crystal  space group  method  MFP above which phonons contribute half of κ_L at 300 K from the Boltzmann transport equation with r²SCAN+U [nm]  four-phonon scattering fraction for heat-carrying modes at 300 K from the Boltzmann transport equation with r2SCAN+U [%]
Ca2FePtO6  No. 14  r2SCAN+U  32.4  5.5
BiMnGaO5  No. 55  r2SCAN+U  45.8  5.3